Simulation summary

- FePt6Zn in P4/mmm, (112) facet: DFT-r2SCAN surface energy γ 1.72 J/m²
- Zr2Rh2GeTe in P-4m2, (001) facet: DFT-PBEsol (remark: may be polar) surface energy γ 1.76 J/m²
- Co6NiCuB4 in Pm, (011) surface: DFT-r2SCAN surface energy γ 2.57 J/m²
- BaNiZrS3 in Cmcm, (100) facet, outermost layer BaNiZrS3, subsurface BaNiZrS3: DFT-r2SCAN surface energy γ 0.80 J/m²
- VMo3Ga2C2 in P3m1, (11-20) facet, t_film = 7.5 Å: SG4 (remark: doubtful: it includes the strain energy of another functional's geometry) surface energy γ 2.70 J/m²
- B2 VRu in Pm-3m, (110) surface, 10.5 Å film: r2SCAN+SOC surface energy γ 2.44 J/m²
- Y3MnAl3Ge2 in P-62m, (10-10) facet, t_film = 11.9 Å: DFT-HSE06 (remark: not the ground state; doubtful: it includes the strain energy of another functional's geometry) surface energy γ 1.25 J/m²
- AgVF6 in P42/mcm, (102) facet, outermost layer F, subsurface F and F: DFT-r2SCAN surface energy γ 0.13 J/m²
- NaHgBi in Pnma, (201) facet: r2SCAN+rVV10 surface energy γ 0.40 J/m²
- PbZrF6 in Cmme, (001) facet, outermost layer Pb, subsurface 4 F: DFT-r2SCAN surface energy γ 0.39 J/m²
- In31MoTe16Se32 in Cm, (001) surface: r2SCAN+rVV10 (remark: may be polar) surface energy γ 0.45 J/m²
- Nb5Si3 in I4/mcm, (112) surface, ending in half a plane of Nb over Nb: DFT-r2SCAN surface energy γ 2.60 J/m²
- Ba2Sn in Pnma, (001) facet: r2SCAN+rVV10 surface energy γ 0.55 J/m²
- Y2NiAs2 in P63/mmc, (10-14) facet, non-spin-polarized: DFT-r2SCAN surface energy γ 1.19 J/m²
- Ca2Rh12Sb7 in P-6, (0001) facet: DFT-r2SCAN surface energy γ 1.36 J/m²
- Hf3Si2 in P4/mbm, (110) facet: DFT-r2SCAN surface energy γ 2.41 J/m²
- MgInGa2 in P4/mmm, (110) facet: DFT-r2SCAN surface energy γ 0.53 J/m²
- Ca3Pd7B2 in R-3m, (01-15) surface: DFT-r2SCAN (remark: perhaps lowered by a distortion) surface energy γ 1.27 J/m²
- Rb2HgAsI6 in Fm-3m, (331) facet: r2SCAN+rVV10 surface energy γ 0.21 J/m²
- AgSbO3 in Cmce, (001) facet: DFT-r2SCAN surface energy γ 0.35 J/m²
- Pb4SnS2Se3 in Cm, (010) facet, t_film = 4.2 Å: DFT-r2SCAN surface energy γ 0.19 J/m²
- LaAu in Pnma, (001) facet: DFT-r2SCAN surface energy γ 0.92 J/m²
- CaAlBO4 in Pnma, (012) facet: DFT-r2SCAN surface energy γ 1.32 J/m²
- Ba3Pd2Ga2 in Immm, (100) facet, t_film = 6.5 Å: PET-MAD-S 1.6 (machine-learned potential) surface energy γ 0.68 J/m²